Calculated properties

r²SCAN predicts that Sr3Cu11 (space group Immm) has a width of hyperbolic range of 0.00 eV and a mean interband ε2 from 800 to 2500 nm of 35.
r²SCAN gives tetragonal Mg-Ir-Sn compound MgIr4Sn6 (space group I-42m) a unscreened plasma energy of free electrons of 3.02 eV, a least unscreened plasma energy over polarisations of 1.86 eV, a lowest plasmon of 16.84 eV, a sunlight absorbed by an opaque piece of 56 %, a daylight through a 10 nm film of 29 % and a width of hyperbolic range of 0.11 eV.